Calculated properties

## InGa3AsSb3 (R3m), -4.5% biaxial strain in the (0001) plane, other dimensions held
r²SCAN results
min. optical phonon freq. at Γ (imag. as negative): 27.20 1/cm

## InAgAu (F-43m)
LDA results
min. optical phonon freq. at Γ (imag. as negative): 125.9 1/cm

## D022 zirconium trialuminide
HISS results
min. optical phonon freq. at Γ (imag. as negative): 136.2 1/cm

## Na₃Ba₂CaP₂Bi (Amm2)
GGA-PBEsol results
min. optical phonon freq. at Γ (imag. as negative): 59.11 1/cm

## hexagonal molybdenum monophosphide, +2.25% shear strain between [11-20] and [1-100]
GGA-PBEsol results
min. optical phonon freq. at Γ (imag. as negative): 409.8 1/cm
electron-phonon interaction constant lambda: 0.270
electron MFP at room temperature: 11.11 nm

## ZnPSe (Pmn21)
GGA-PBEsol results
min. optical phonon freq. at Γ (imag. as negative): 57.32 1/cm
electron-phonon interaction constant lambda: 0.791
electron MFP at room temperature: 4.270 nm

## Ge₅Si₃ (Pm)
GFN1-xTB (tight binding) results
min. optical phonon freq. at Γ (imag. as negative): 53.12 1/cm

## In₃Hg₂CdSb₃Se₃ (Cm), on the lattice of CdHg2In3Sb3S3
MACE-MPA-0 (machine-learned potential) results
min. optical phonon freq. at Γ (imag. as negative): 19.50 1/cm

## Sn₃Ge₃S₂Te₄ (Pm)
MACE-MPA-0 (machine-learned potential) results
min. optical phonon freq. at Γ (imag. as negative): 13.56 1/cm

## Zn₂Pt₃Mo (P4/mmm)
r²SCAN results
min. optical phonon freq. at Γ (imag. as negative): 53.25 1/cm

## SnCl₃Br (Pmn2₁)
HSE06+D3 results
min. optical phonon freq. at Γ (imag. as negative): 22.30 1/cm

## Ca2SrTi2O7 (I4/mmm)
r²SCAN results
min. optical phonon freq. at Γ (imag. as negative): 51.12 1/cm
mean clamped-ion dielectric constant: 4.941
long-wavelength index of refraction (isotropic average): 2.223
optical birefringence (extraordinary minus ordinary): -0.016

## SnCdBa (Imm2)
GGA-PBEsol results
min. optical phonon freq. at Γ (imag. as negative): 58.38 1/cm

## Al₅P₂As₃ (R3m)
r²SCAN results
min. optical phonon freq. at Γ (imag. as negative): 58.25 1/cm
lattice thermal conductivity at room temperature, averaged over x, y and z: 54.55 W/m-K
lattice thermal conductivity perpendicular to the c axis at room temperature: 63.07 W/m-K
c-axis κ_lat at room temperature: 37.51 W/m-K
average lattice thermal conductivity of the isotopically pure crystal at room temperature: 54.55 W/m-K

## K₂H₂Se (C2/c), on the lattice of K2H2Te
HSE results
min. optical phonon freq. at Γ (imag. as negative): -100.8 1/cm

## Nb₂V₂CN (P3m1)
r²SCAN results
min. optical phonon freq. at Γ (imag. as negative): 81.20 1/cm